Computed values

With PET-OMat-S (machine-learned potential), we obtain for PbGe4SSe4 (R3m) a unit cell volume (hexagonal axes) of 737.0 Å³ and a number of formula units Z of 3. With r²SCAN, we obtain for wurtzite BeS (P63mc) a cell volume V of 57.96 Å³ and a number of atoms in the cell of 4. With rev-vdW-DF2, we obtain for h-boron nitride a unit cell volume (Z = 2) of 35.97 Å³. With r²SCAN, we obtain for LaIn5 (Immm) a volume of the unit cell (Z = 2) of 320.8 Å³ and a volume per atom of 26.73 Å³. Calculations on Co2(CO3)Br2 (C2) with r2SCAN+rVV10 yield a unit cell volume of 257.3 Å³, a number of atoms in the cell of 16 and a volume per atom of 16.08 Å³. Calculations on MgCd2Se3 (P3m1) with PBEsol yield a unit cell volume of 329.5 Å³ and a number of formula units Z of 2. With HSE06, we obtain for BaRuRhP2 (I-4m2) a conventional cell volume (10 atoms) of 196.5 Å³ and a volume per atom of 19.65 Å³. With r²SCAN, we obtain for Tl3B3S10 (P-1) a conventional cell volume (32 atoms) of 721.0 Å³. With CHGNet 0.3.0 (machine-learned potential), we obtain for HfZr2GeO8 (Pmm2) a cell volume V (Z = 1) of 136.1 Å³ and a volume per atom of 11.34 Å³. Calculations on RbCs3BrICl2 (P4/mmm) with PET-OMat-S (machine-learned potential) yield a cell volume of 393.1 Å³ and a number of formula units Z of 1. Calculations on LaZnSb2 (P4/nmm) with PBEsol yield a cell volume V of 201.2 Å³ and a number of atoms in the cell of 8. Calculations on ZrSeTe (P6_3mc) with PBE+D3(BJ) yield a unit cell volume (6 atoms) of 161.6 Å³ and a volume per atom of 26.94 Å³. Calculations on AuGaSeTe (P4mm) with r²SCAN yield a unit cell volume of 108.4 Å³, a number of formula units Z of 1 and a volume per atom of 27.10 Å³. With HSE06, we obtain for Cu3PSe2S2 (Pmn21) a unit cell volume (16 atoms) of 306.1 Å³. Calculations on PbIrF6 (R-3) with HSE06 yield a conventional cell volume (hexagonal axes, Z = 3) of 442.8 Å³. With HSE06, we obtain for CsRbCd2P2 (P-3m1) a volume of the conventional unit cell (6 atoms) of 190.3 Å³. Calculations on indium orthovanadate-V with r2SCAN+rVV10 yield a volume of the conventional unit cell of 130.6 Å³ and a number of atoms in the cell of 12. Calculations on titanium disilicide (TiSi2) (Immm) with SevenNet-l3i5 (machine-learned potential) yield a unit cell volume of 85.02 Å³ and a number of formula units Z of 2. With vdW-DF-C09, we obtain for CsTcF6 (R-3m) a conventional cell volume (hexagonal axes, Z = 3) of 410.1 Å³ and a volume per atom of 17.09 Å³. Calculations on KTlBe2Cl6 (C2/c) with r2SCAN+rVV10 yield a cell volume V of 1089 Å³, a number of atoms in the cell of 40 and a volume per atom of 27.23 Å³. With BLYP, we obtain for Ru2SnPb3 (Fmm2) a unit cell volume of 576.8 Å³ and a number of formula units Z of 4. With HSE06, we obtain for Ta3V2Mo4 (P-3m1) a conventional cell volume (9 atoms) of 140.8 Å³. Calculations on BaCaMg (P4/nmm) with HSEsol+SOC yield a cell volume of 248.3 Å³, a number of formula units Z of 2 and a volume per atom of 41.38 Å³. With r2SCAN+U, we obtain for bismuth nickel oxide (BiNiO3) (Pm) a unit-cell volume of 464.8 Å³ and a number of atoms in the cell of 40.